1. MnAsS4 [C2/m, monoclinic]: MS-PBEl magnetic moment 2.25 μB per formula unit
2. CsOsRe2Se4Cl3 [Cc, monoclinic]: r²SCAN+rVV10 magnetic moment 0.00 μB per formula unit
3. CuN3 [I41/amd]: r²SCAN+rVV10 magnetic moment 0.00 μB per formula unit
4. AcCuTeSe [P21/c, monoclinic]: r²SCAN+rVV10 magnetic moment 0.00 μB per formula unit
5. Sr2Ge2TeO9 [I222, orthorhombic]: PBEsol magnetic moment 0.00 μB per formula unit
6. Ba6Hf3TaMoReO18 [Pm, monoclinic]: r2SCAN magnetic moment 0.00 μB per formula unit
7. Sc2NiAl8 [P4/mmm, tetragonal]: r2SCAN magnetic moment 0.00 μB per formula unit
8. Sn2Nb2O7 [C2/c]: r2SCAN magnetic moment 0.00 μB per formula unit
9. HfSiO4 [I41/amd]: PBE0 magnetic moment 0.00 μB per formula unit
10. NbVF6 [P-1, triclinic]: r2SCAN magnetic moment 4.0 μB per formula unit
11. BiFeTa2O8 [Cm, monoclinic]: PBE+U (remark: another spin order may be lower) magnetic moment 5.00 μB per formula unit
12. ThCr2Si2-type NdCo2P2: HSE06 magnetic moment 5.19 μB per formula unit